DFT results

| Formula | Space group | Functional | Result |
|---|---|---|---|
| strontium indium arsenide (Sr$_{3}$In$_{2}$As$_{4}$) | Pnnm | r2SCAN+rVV10 | bulk modulus K 45 GPa |
| CuTiF6 | P21/c | r2SCAN+U+rVV10 | V/N 12.1 Å³ per atom |
| barium calcium telluride (BaCa$_{2}$Te$_{3}$) | P$\bar{3}$m1 | r2SCAN+rVV10 | absolute value of eQV_zz/h at the calcium nucleus 0.255 MHz; highest nuclear quadrupole resonance frequency of calcium 0.055 MHz |
| sodium tungsten chloride (Na$_{2}$WCl$_{6}$) | P2$_{1}$/c | r2SCAN+U+rVV10 | mean net atomic charge of Na from Bader analysis 0.89 e; mean net atomic charge of W from Bader analysis 2.13 e; mean net atomic charge of Cl from Bader analysis -0.65 e |